DFT (r2SCAN) predicts that Pt2Sm5Sb in #140 has a cell volume V of 864.0 Å³ and a number of atoms in the cell of 32. DFT (PBEsol) gives BaSiO3 in P212121 a unit cell volume of 315.9 Å³ and a number of atoms in the cell of 20. vdW-DF gives pyrite FeS2 a volume of the unit cell of 170.2 Å³, a number of formula units Z of 4 and a volume per atom of 14.19 Å³. rev-vdW-DF2 predicts that ZrHfSeS5 in #6 has a volume of the unit cell of 169.3 Å³, a number of formula units Z of 1 and a volume per atom of 21.16 Å³. vdW-DF-cx predicts that 1T-TiSe2 has a conventional cell volume of 62.76 Å³, a number of formula units Z of 1 and a volume per atom of 20.92 Å³. DFT (PBEsol) predicts that Ru2Co4Cu in R3m has a unit-cell volume (hexagonal axes, 21 atoms) of 242.3 Å³ and a volume per atom of 11.54 Å³. DFT (PBEsol) predicts that SnPt5P in #123 has a unit-cell volume of 109.7 Å³ and a number of formula units Z of 1. DFT (LDA) predicts that In2PBr in #31 has a cell volume V (Z = 2) of 224.9 Å³. SevenNet-l3i5 (machine-learned potential) predicts that Ni5PtCoPd3 in #6 has a volume of the conventional unit cell of 128.8 Å³ and a number of atoms in the cell of 10. DFT (r2SCAN) predicts that BaCu2VO5 in P212121 has a unit-cell volume (Z = 4) of 513.4 Å³ and a volume per atom of 14.26 Å³. r2SCAN+rVV10 gives GaAl3In2Zn2Sr2 in #5 a conventional cell volume of 444.5 Å³ and a number of formula units Z of 2. DFT (PBEsol) gives AlZnTa4N2 in #187 a unit cell volume (Z = 1) of 108.5 Å³. DFT (PBEsol) gives ordered Sn0.25Ge0.75Te in #8 a cell volume V (16 atoms) of 435.4 Å³. PET-OMat-S (machine-learned potential) predicts that Si2CGe in #115 has a cell volume V (4 atoms) of 61.41 Å³. DFT (r2SCAN) gives B2 CuSc in #221 a cell volume (Z = 1) of 33.90 Å³. DFT (r2SCAN) gives ZnCuLi4Si2 in #115 a conventional cell volume (Z = 1) of 102.5 Å³.